Calculated properties

Co2Si in Pnma | optB86b-vdW | spin moment of cobalt 0.33 Bohr magnetons
columbite CoNb2O6 | hybrid DFT (HSE06) | spin moment of cobalt 2.63 Bohr magnetons